DFT results

CoNiPtSi₃ (Pmm2), (100) biaxial strain, ε = +1%
functional: PBEsol
volume: 13.4 Å³/atom